DFT results

At the r²SCAN level, LaCoSn₅ (space group P4/mmm) shows an E_above_hull of 85 meV atom⁻¹, a cohesion energy of 3.80 eV per atom, a density of states at the Fermi level of 0.41 per eV per atom, a band-structure Sommerfeld coefficient γ_band of 6.79 mJ/(mol K²), a ρ_calc of 7.75 g/cm3 and a formation enthalpy with spin-orbit coupling of -0.234 eV per atom.
According to r2SCAN+rVV10, YBi₂ (space group Pnma) has an E_above_hull of 80 meV atom⁻¹, a cohesion energy of 3.83 eV per atom, a density of states at the Fermi level of 0.53 per eV per atom, a band-structure Sommerfeld coefficient γ_band of 3.72 mJ/(mol K²), a ρ_calc of 9.40 g/cm3 and a formation enthalpy with spin-orbit coupling of -0.680 eV per atom.
At the PBEsol+DMFT level, TaNb₂Si₂ (space group P4/mbm) shows an electronic specific heat coefficient of 8.435 mJ/(mol K²).
At the r²SCAN level, Y₅CuS₄ (space group C2/m) shows an E_above_hull of 18 meV atom⁻¹, a cohesion energy of 5.49 eV per atom, a density of states at the Fermi level of 0.43 per eV per atom, a band-structure Sommerfeld coefficient γ_band of 10.0 mJ/(mol K²) and a ρ_calc of 4.89 g/cm3.
At the r2SCAN+rVV10 level, ZnPt3O8 (space group R-3m) shows an E_above_hull of 160 meV atom⁻¹, a cohesion energy of 4.21 eV per atom, a density of states at the Fermi level of 0.26 per eV per atom, a band-structure Sommerfeld coefficient γ_band of 7.4 mJ/(mol K²), a ρ_calc of 9.30 g/cm3 and a formation enthalpy with spin-orbit coupling of -0.661 eV per atom.
According to r²SCAN, Mn2Ir (space group Pnma) has a cohesion energy of 4.93 eV per atom, a density of states at the Fermi level of 0.45 per eV per atom, a band-structure Sommerfeld coefficient γ_band of 3.18 mJ/(mol K²), a ρ_calc of 12.07 g/cm3 and a formation enthalpy with spin-orbit coupling of -0.402 eV per atom.
At the r²SCAN level, SrLaPd₄Sn₂ (space group P6̄m2) shows an E_above_hull of 26 meV atom⁻¹, a cohesion energy of 4.38 eV per atom, a density of states at the Fermi level of 0.54 per eV per atom, a band-structure Sommerfeld coefficient γ_band of 10.24 mJ/(mol K²), a ρ_calc of 8.00 g/cm3 and a formation enthalpy with spin-orbit coupling of -0.796 eV per atom.
According to r²SCAN, Mn₂GeSe₄ olivine has an isochoric molar heat capacity at 50 K of 65.1 J/(mol K), an isochoric molar heat capacity at 100 K of 122.5 J/(mol K), an isochoric molar heat capacity at 200 K of 157.5 J/(mol K), an isochoric molar heat capacity at 298 K of 166.6 J/(mol K), an isochoric molar heat capacity at 600 K of 172.2 J/(mol K) and an isochoric molar heat capacity at 1000 K of 173.6 J/(mol K).